According to the Boltzmann equation for a metal (on r2SCAN's electron-phonon coupling, with PBEsol's spin-orbit correction), Mg$_2$HfN$_2$ (R$\bar{3}$m) (spin-orbit: if heavy) has an electron-phonon resistivity ρ$_e$-ph at T = 300 K of 14.10 uOhm cm, a phonon-limited resistivity at 300 K along the most conductive direction (r2SCAN, with any spin-orbit correction) of 9.73 uOhm cm, a resistivity anisotropy ρ$_{max}$/ρ$_{min}$ (r2SCAN, with any spin-orbit correction) of 14.21, an electron λ$_{mfp}$ (300 K, r2SCAN, any SOC correction applied) of 21.2 nm and a r2SCAN Drude scattering time τ of electrons at 300 K, including any SOC correction of 27.2 fs.